Calculated properties

HSE06 hybrid DFT predicts that Ni9O13Zn2 [C2/m, #12] has a maximum magnitude of the atomic-sphere moment μ(Ni) of 1.70 Bohr magnetons and a maximum magnitude of the atomic-sphere moment μ(O) of 0.34 Bohr magnetons.